Task: estimate the derived from AMSET without the carriers' screening of phonons (r2SCAN's bands fitted to HSE06's, with spin-orbit coupling), and from the phonons' Boltzmann equation (r2SCAN) result for chalcopyrite-type BeSiP2.
Answer: peak figure of merit with holes at 600 K for the lattice scaled from 300 K 0.059

Q: What does r2SCAN+rVV10 give for C19H16N2O2S in P-1?
A: The energy above hull is 213 meV/atom, the cohesive energy is 5.14 eV/atom and the density is 1.48 g/cm³.

Q: What does r2SCAN shifted to the HSE06 gap give for gallium orthotantalate (GaTaO4) in C2/m?
A: The refractive index at long wavelengths is 1.94, the electronic permittivity is 3.78, the refractive index at 589 nm is 1.98, the birefringence at long wavelengths is 0.052, the birefringence at 589 nm is 0.052 and the Abbe number is 40.

Q: What does r2SCAN+rVV10 give for CrTa2S6 in C2/m?
A: The mean electron mass is 1.20 electron masses.

Q: What does r²SCAN give for HoNiSn in P-62m?
A: The wavelength (dip in reflectance) is 480 nm and the reflectance (dip in reflectance) is 43 %.

Task: estimate the r²SCAN result for Zr3W on amorphous SiO2 (remark: a learned potential made the glass).
Answer: effective work function 3.58 eV, work function of the parted electrode 3.32 eV and unrelaxed work of separation 3.00 J/m²

Task: estimate the r²SCAN result for CsLiMgS2 in I-4m2.
Answer: energy of formation -1.61 eV per atom

Task: estimate the HSE06 result for CuPuF5 in C2/c.
Answer: theoretical band gap 0.80 eV

Task: estimate the r²SCAN result for Ti2ZnGa in P4/mmm (+1.2% biaxial strain parallel to (001)).
Answer: lattice constant a 4.051 Å, lattice constant c 3.765 Å, density 6.204 g/cm³, mean distance to the nearest neighbour 2.765 Å, shortest distance from Zn to its first shell of neighbours 2.765 Å and longest distance from Zn to its first shell of neighbours 2.864 Å

Task: estimate the r2SCAN shifted to the HSE06 gap result for Tl2AlF5 in Cmcm.
Answer: onset of direct absorption at 1 per μm 5.09 eV, theoretical onset above band gap 0.18 eV, onset of direct absorption at 10 per μm 5.48 eV, direct absorption at 589 nm 0.00 per μm and efficiency of an ideal solar cell 0.5 μm thick by direct absorption 0.0 %

Task: estimate the r²SCAN result for Sr2Pd2Pb in C2/c.
Answer: mean Bader charge (Sr) 1.33 e, mean Bader charge (Pd) -1.02 e and mean Bader charge (Pb) -0.63 e

Task: estimate the r2SCAN with HSE06 band edges result for Al at the Zn position (Al_Zn) in MgZn7O8 in P3m1 (defect at 3d (0.83, 0.17, 0.5), synthesis conditions under which it forms most readily) (remark: further charges may be stable).
Answer: formation energy with Fermi level in mid gap -1.00 eV

Task: estimate the r²SCAN result for TaNb2Mo2W6 in Cm (-2% biaxial strain parallel to (100)).
Answer: longest distance from Mo to its first shell of neighbours 2.802 Å and strain normal to the (100) plane 1.738 %

Q: What does r2SCAN+U give for Na2AgUCl8 in P2/m?
A: The net moment is 0.00 μB per atom.

Task: estimate the r²SCAN result for the C-type thulia(110) surface (TmO2-terminated, with O, 2 Tm, O, TmO2, Tm, 3 O, 2 Tm, 3 O, Tm, TmO2, O, 2 Tm, O, TmO2, Tm and 3 O beneath, from the bulk band edges) (remark: 4f levels left out).
Answer: surface ionization energy 5.48 eV

Task: estimate the r²SCAN result for Ho12Pt7In in I4/mcm.
Answer: mean Bader charge (Ho) 1.47 e, mean Bader charge (Pt) -2.28 e and mean Bader charge (In) -1.69 e

Q: What does Ziman's formula (on r2SCAN's electron-phonon coupling, with PBEsol's spin-orbit correction) give for Hf3VB8 in P6/mmm (spin-orbit: if heavy)?
A: The rise of the phonon-limited resistivity with temperature at 300 K is 0.466 % per K.

Task: estimate the r²SCAN result for RbNa2CuO2 in I4mm.
Answer: hole mass (in the ab plane) 8.9 m_e and hole mass (along c) 1.8 m_e

Task: estimate the r2SCAN+rVV10 result for SrSn2O3 in Pcca (remark: elastically unstable).
Answer: elastic constant (C44) -5.4 GPa, elastic constant (C55) 27.6 GPa and elastic constant (C66) 3.7 GPa

Task: estimate the r²SCAN result for rock salt strontium polonide.
Answer: net moment 0.00 μB per atom

Q: What does r2SCAN + SOC give for holes in Cu2CdGeSe3S in Cm (remark: The undoped crystal's own electrons and holes change the coefficient by 10 μV/K or more up to 10¹⁹ per cm³ at 600 K and up to 10²⁰ at 900 K, and the second set's often at heavier doping and lower temperature too. Those values, of which some even have their sign reversed, hang on the gap, and on giving electrons and holes the same relaxation time. r2SCAN usually makes a gap too narrow. HSE06 gives these bands a gap of 0.97 eV)?
A: The highest power factor over relaxation time (with a coefficient of at least 100 microvolt per K, 300 K) is 15 ×10¹⁰ W/(m K² s).

Task: estimate the r2SCAN with HSE06 band edges result for N at the O position (N_O) in RbZn4(BO3)3 in P2/c (on the 4g position, fractional coordinates 0.27, 0.3, 0.04).
Answer: zero phonon line (electron capture at charge 0) 2.51 eV, relaxation energy (electron capture at charge 0) 1.01 eV, mean phonon energy (electron capture at charge 0) 94 meV, lower bound on the Huang Rhys factor (electron capture at charge 0) 10.7, classical barrier to nonradiative capture (electron capture at charge 0) 0.56 eV and emission peak if radiative (electron capture at charge 0) 1.50 eV

Q: What does r2SCAN with HSE06 band edges give for Zn vacancy in Zn4V2O9 in P21 (site 2a at 0.26 0.38 0.74, in the growth that favours it most) (remark: further charges may be stable)?
A: The formation energy with Fermi level in mid gap is 2.18 eV.

Task: estimate the WC result for Mg2Cd2S3Se in P4/mmm.
Answer: volume 19.4 Å³ per atom

Q: What does SOGGA11 give for Fe4Co3Ni in I4/mmm?
A: The net moment is 2.04 μB per atom.

Task: estimate the r2SCAN+rVV10 shifted to the HSE06 gap result for C12H10AgN5O3 in P-1.
Answer: refractive index at 589 nm (at 60° from c) 1.69, refractive index at 589 nm (at 37° from b) 1.89 and refractive index at 589 nm (at 31° from c) 2.01

Task: estimate the PBEsol result for Pd2Ni in I4/mmm.
Answer: bulk modulus 206 GPa

Q: What does r²SCAN give for cadmium(II) selenide (CdSe) in P21/m (1.5 GPa)?
A: The lowest optical phonon at the zone centre (negative if imaginary) is 30.25 cm⁻¹.

Q: What does r2SCAN+rVV10 give for Ga2SnTe in I-42d (at 600 K)?
A: The lattice thermal conductivity within one 100 nm grain (a) is 2.4 W/(m K), the lattice thermal conductivity within one 100 nm grain (b) is 2.4 W/(m K) and the lattice thermal conductivity within one 100 nm grain (c) is 2.0 W/(m K).

Task: estimate the r²SCAN result for Ac2(CN2)NCl in Cmmm.
Answer: hole mass (along c) 0.72 m_e, hole mass (along b) 3.6 m_e and hole mass (along a) 4.8 m_e

Q: What does PBEsol give for HfSn3Zr4P2 in Fmmm?
A: The lowest optical phonon at the zone centre (negative if imaginary) is -156.8 cm⁻¹.

Q: What does HSE06 give for Na3Ta2NbN6 in C2/m?
A: The theoretical band gap is 2.11 eV.